Compound, Symmetry, Method, Remark, Result
Ca3HgF8, "Pm-3m, #221", r2SCAN, -, αV/3 (300 K) 16.59 10⁻⁶/K; Grüneisen parameter at 300 K 1.765; constant-pressure heat capacity at 300 K 271.4 J/(mol K); standard entropy at 298.15 K 296.6 J/(mol K)
ordered ZrSe0.5S1.5, "Pmn2_1, #31", r²SCAN+rVV10, -, phonon entropy at 50 K 9.0 J/(mol K); phonon entropy at 100 K 28.2 J/(mol K); phonon entropy at 200 K 64.2 J/(mol K); phonon entropy at 298 K 90.3 J/(mol K); phonon entropy at 600 K 140.1 J/(mol K); phonon entropy at 1000 K 177.9 J/(mol K)
amorphous (ZnO)0.51(SiO2)0.3(WO3)0.19, -, r²SCAN+rVV10, a learned potential made the glass, phonon contribution to the entropy at 300 K 2.43 k_B per atom; phonon zero-point energy 78.3 meV/atom
Pd7Cu4Ga, "P-3m1, #164", r2SCAN, -, energy above the ground-state hull 41 meV/atom; cohesive energy of the solid 4.15 eV atom⁻¹; total DOS at the Fermi energy 0.37 per eV per atom; bare Sommerfeld coefficient 10.4 mJ/(mol K²); mass density 10.78 g/cm³